When Rb2CaCuF6 (space group P4/mmm) is calculated with r2SCAN shifted to the HSE06 gap, the long-wavelength index of refraction is 1.45, the high-frequency relative permittivity is 2.10, the RI at 589 nm is 1.46, the birefringence Δn at long wavelengths is 0.021, the birefringence Δn at 589 nm is 0.023 and the ν$_d$ is 100.

We ran r2SCAN+U shifted to the HSE06 gap on Cu$_2$Mn$_2$O$_7$ (space group C2/c, no. 15) and found that its long-wavelength index of refraction is 2.51, its high-frequency relative permittivity is 6.31, its RI at 589 nm is 2.78, its birefringence Δn at long wavelengths is 0.551, its birefringence Δn at 589 nm is 0.735 and its absorption threshold for vertical transitions at α = 1 μm⁻¹ is 2.58 eV.

When SrNbF$_6$ (space group R$\bar{3}$m, no. 166) is calculated with r2SCAN shifted to the HSE06 gap, the long-wavelength index of refraction is 1.40, the high-frequency relative permittivity is 1.95, the RI at 589 nm is 1.43, the birefringence Δn at long wavelengths is 0.008, the birefringence Δn at 589 nm is 0.014 and the absorption threshold for vertical transitions at α = 1 μm⁻¹ is 2.38 eV.

When delafossite LaCuO$_2$ is calculated with r2SCAN shifted to the HSE06 gap, the long-wavelength index of refraction is 2.03, the high-frequency relative permittivity is 4.14, the RI at 589 nm is 2.11, the birefringence Δn at long wavelengths is 0.120, the birefringence Δn at 589 nm is 0.152 and the ν$_d$ is 17.

We ran r2SCAN shifted to the HSE06 gap on K$_3$MnO$_3$Se (space group R3c, no. 161) and found that its long-wavelength index of refraction is 1.85, its high-frequency relative permittivity is 3.41, its RI at 589 nm is 1.92, its birefringence Δn at long wavelengths is 0.063, its birefringence Δn at 589 nm is 0.087 and its ν$_d$ is 12.

We ran r2SCAN+rVV10 shifted to the HSE06 gap on CHN$_5$O$_2$ (space group P2$_1$, no. 4) and found that its long-wavelength index of refraction is 1.74, its high-frequency relative permittivity is 3.04, its RI at 589 nm is 1.78, its birefringence Δn at long wavelengths is 0.116, its birefringence Δn at 589 nm is 0.126 and its ν$_d$ is 30.

We ran r2SCAN shifted to the HSE06 gap on ScInWO6 (space group P-31c) and found that its long-wavelength index of refraction is 2.18, its high-frequency relative permittivity is 4.74, its RI at 589 nm is 2.25, its birefringence Δn at long wavelengths is 0.107, its birefringence Δn at 589 nm is 0.111 and its ν$_d$ is 23.

When CaMn(SeO$_4$)$_2$ (space group I$\bar{4}$m2, no. 119) is calculated with r2SCAN+U shifted to the HSE06 gap, the long-wavelength index of refraction is 1.77, the high-frequency relative permittivity is 3.15, the RI at 589 nm is 1.80, the birefringence Δn at long wavelengths is 0.089, the birefringence Δn at 589 nm is 0.092 and the ν$_d$ is 48.

When KGa3Br8 (space group C2/m) is calculated with r2SCAN+rVV10 shifted to the HSE06 gap, the long-wavelength index of refraction is 1.84, the high-frequency relative permittivity is 3.40, the RI at 589 nm is 1.90, the birefringence Δn at long wavelengths is 0.054, the birefringence Δn at 589 nm is 0.062 and the ν$_d$ is 22.

We ran r2SCAN shifted to the HSE06 gap on BaPd(PO4)2 (space group C2/m) and found that its long-wavelength index of refraction is 2.00, its high-frequency relative permittivity is 3.98, its RI at 589 nm is 2.10, its birefringence Δn at long wavelengths is 0.112, its birefringence Δn at 589 nm is 0.147 and its ν$_d$ is 11.

We ran r2SCAN+rVV10 shifted to the HSE06 gap on magnesium telluride (MgTe) (space group R3m, no. 160) and found that its long-wavelength index of refraction is 2.27, its high-frequency relative permittivity is 5.17, its RI at 589 nm is 2.41, its birefringence Δn at long wavelengths is 0.011, its birefringence Δn at 589 nm is 0.015 and its ν$_d$ is 13.

When NaLi$_4$ReO$_6$ (space group C2/m, no. 12) is calculated with r2SCAN shifted to the HSE06 gap, the long-wavelength index of refraction is 2.13, the high-frequency relative permittivity is 4.53, the RI at 589 nm is 2.23, the birefringence Δn at long wavelengths is 0.042, the birefringence Δn at 589 nm is 0.053 and the ν$_d$ is 14.